First-principles data

compound  space group  system  method  remark  result
MoSi2-type PdTi2  I4/mmm, tetragonal  -  r2SCAN, harmonic, at constant volume  -  lattice specific heat at 298 K in the harmonic approximation (r2SCAN) 69.3 J/(mol K)
Cs2PuV3F12  C2/m  -  r2SCAN+U  -  E_hull 22 meV/atom; density of states at the Fermi energy 0.19 per eV per atom; γ_band 7.9 mJ/(mol K²); calculated density 4.88 g/cc; DFT+SOC formation energy -3.348 eV per atom
Cu3Co  Pmmn, orthorhombic  -  PBEsol+DMFT  not the ground state  electronic specific-heat coefficient γ 31.380 mJ/(mol K²)
Sn5InNi3  C2/m, monoclinic  -  DFT-r2SCAN  -  E_hull 82 meV/atom; cohesive energy of the solid 3.71 eV per atom; density of states at the Fermi energy 0.28 per eV per atom; γ_band 6.03 mJ/(mol K²); calculated density 7.48 g/cc; DFT+SOC formation energy -0.075 eV per atom
InCoLa2  P4/mmm, tetragonal  -  DFT-r2SCAN  -  E_hull 93 meV/atom; cohesive energy of the solid 4.03 eV per atom; density of states at the Fermi energy 0.62 per eV per atom; γ_band 5.84 mJ/(mol K²); calculated density 6.92 g/cc
RuCo3Sb12  R-3, rhombohedral  -  DFT-r2SCAN  -  E_hull 21 meV/atom; cohesive energy of the solid 3.33 eV per atom; density of states at the Fermi energy 0.51 per eV per atom; γ_band 19.4 mJ/(mol K²); calculated density 7.60 g/cc; DFT+SOC formation energy -0.137 eV per atom
PtNi8  I4/mmm  (100) surface, 3.7 Å film  PBEsol+DMFT  -  electronic specific-heat coefficient γ 330.12 mJ/(mol K²)
NbPd2  Immm  -  PBEsol+DMFT  -  electronic specific-heat coefficient γ 4.521 mJ/(mol K²)